Within r2SCAN+D3(BJ), Li3Cl2At [Imm2] (+2.4% biaxial strain in the (001) plane, other dimensions held) is found to have an average high-frequency dielectric constant of 2.838 and an orientationally averaged refractive index in the long-wavelength limit of 1.685. Ca vacancy in CaZn(CO3)2 [R-3] was studied in r2SCAN with HSE06 band edges, where its PL FWHM (300 K, electron capture, initial charge -1) equals 0.88 eV. B2AsP [I-42d] was studied in DFT-r2SCAN, where its conduction-band effective mass parallel to the ab plane equals 0.24 m0 and its electron effective mass along [001] equals 0.80 m0. C8H7NO2S [P2_1/c] was studied in DFT-HSE06, where its calculated direct gap Eg^dir equals 4.42 eV and its calculated Eg^SOC equals 4.42 eV. Within r2SCAN+rVV10, C10H8AuCl2N3O3 [C2/c] is found to have an EFG Vzz (Cl) of 29.1 ×10²¹ V/m², a Cl-site field-gradient asymmetry parameter of 0.11, a modulus of the chlorine nuclear quadrupole coupling e²Qq/h of 57.5 MHz and a highest pure quadrupole resonance frequency of chlorine of 28.8 MHz. thallium monotelluride (TlTe) [I4/mcm] was studied in r2SCAN+rVV10, where its elastic shear modulus equals 15.2 GPa, its elastic modulus (E) equals 39.6 GPa, its Poisson's ratio ν equals 0.30, its volumetric mass density equals 8.46 g cm⁻³, its bulk modulus (K) equals 33.0 GPa and its universal anisotropic index equals 0.76. In experiments on TlTe (I4/mcm), the density is 8.42 g/cm³ (tetragonal). A neutral V_{Cs} center in Rh5CsS8 [C2/m] (Cs-rich) was studied in DFT-r2SCAN, where its defect formation energy (no ionic relaxation) equals 2.73 eV. Within B3LYP+SOC, stannite Cu2CdSiTe4 [I-42m] (+1% biaxial strain in the (001) plane) is found to have a lowest zone-center optical phonon frequency (negative if imaginary) of 48.07 cm^-1. Within DFT-r2SCAN, AuGeS [Pca2_1] is found to have an absorption cross section per unit volume of a small sphere in water from 400 to 700 nm of 14 μm²/μm³ and an absorption cross section per unit volume of a small sphere in water from 700 to 1350 nm of 5.2 μm²/μm³. GaIr3V2 [P4/mmm] was studied in optB88-vdW (remark: doubtful: it includes the strain energy of another functional's geometry), where its formation energy per atom equals -0.45 eV per atom. NpKN2 [C2/m] (at 600 K) was studied in DFT-r2SCAN, where its upper cut-off frequency enclosing 50% of the integrated spectral thermal conductivity κ(ω) equals 77 cm^-1 and its upper cut-off frequency enclosing 90% of the integrated spectral thermal conductivity κ(ω) equals 298 cm^-1. Within DFT-r2SCAN, ScRbCs2F6 [Fm-3m] is found to have an energy separation between the two highest valence bands of 0.00 eV. Within r2SCAN+rVV10, the F-43m ZnS(110)/Pcca BiGaO3(001) interface, fit 2 is found to have a work per unit area to separate the interface into two free surfaces of 0.927 J/m², a shortest interatomic distance across the interface of 1.97 angstrom and an interface dipole (ID) of 0.433 eV. the P-3m1 Nd2O2Se(01-11)/P4_2/mnm SnO2(100) interface was studied in r2SCAN+rVV10, where its work per unit area to separate the interface into two free surfaces equals 0.905 J/m², its shortest interatomic distance across the interface equals 2.05 angstrom and its interface dipole (ID) equals -1.15 eV. Pd6Sr2Ge [Fm-3m] was studied in DFT-r2SCAN, where its real part of the dielectric constant at a wavelength of 633 nm equals 0.84 and its absorptive part ε2 of the complex permittivity for 633 nm light equals 16. Within HSE06 with spin–orbit coupling, mobile holes (h⁺) in ZnCaSrP2 [Cmc2_1] is found to have a Seebeck coefficient (1e+18 cm⁻³ doping, 900 K) of 548 μV K⁻¹, a Seebeck coefficient (1e+19 cm⁻³ doping, 900 K) of 392 μV K⁻¹, a Seebeck coefficient (1e+20 cm⁻³ doping, 900 K) of 208 μV K⁻¹ and a Seebeck coefficient (1e+21 cm⁻³ doping, 900 K) of 83 μV K⁻¹. Within r2SCAN+rVV10, PaSm2Na2S6 [C2/m] is found to have a density of states effective mass for electrons of 1.1 m0, a CB effective density of states at 300 K of 2.9e+19 cm^-3, a spacing of the two lowest conduction bands in the spin channel of the CBM of 0.15 eV, an energy separation to the opposite-spin conduction band minimum of 0.09 eV, a hole effective mass mp* of 25 m0 and a hole DOS mass mdh of 9.2 m0. the Fm-3m Pt(111)/Imm2 Cu2GeTe3(101) interface was studied in r2SCAN+rVV10, where its work per unit area to separate the interface into two free surfaces equals 2.24 J/m², its shortest interatomic distance across the interface equals 2.33 angstrom and its interfacial contact potential equals 1.27 eV. Cu2CdGeSe2S2 [C2] was studied in HSE06 with spin–orbit coupling, where its Seebeck coefficient α at 600 K without doping equals -618 μV K⁻¹ and its Seebeck coefficient α at 900 K without doping equals -400 μV K⁻¹. Within DFT-r2SCAN, a HfSi/Cd2SeTe(001) Schottky junction is found to have an interface energy per unit area of 0.69 J/m². A V_{W} center in MoWSe4 [Cmm2] (in the growth that favours it most) was studied in r2SCAN+rVV10 with HSE06 band edges, where its defect formation energy at mid-gap equals 3.26 eV. Ir3Ta [I4/mmm] was studied in DFT-r2SCAN, where its volumetric mass density equals 21.16 g cm⁻³, its mean nearest-neighbour (NN) spacing equals 2.745 angstrom, its lattice constant a equals 3.902 angstrom, its c-axis length equals 15.62 angstrom and its minimum nearest-neighbour distance for Ir equals 2.743 angstrom. Experimentally, Ir3Ta (Pm-3m) has a density of 20.6 g/cm³ (approximate). Within DFT-r2SCAN, Sn4S5 [I4/m] is found to have a formation energy per atom of -0.40 eV per atom. Within r2SCAN+rVV10, amorphous Ga63Al22Zn15 oxide (remark: a learned potential made the glass) is found to have a gravimetric density of 4.828 g cm⁻³, an elastic modulus (E) of 120.054 GPa, an average cation CN of 4.508, an average bond length of 1.882 angstrom and a formation energy per atom of -2.232 eV per atom.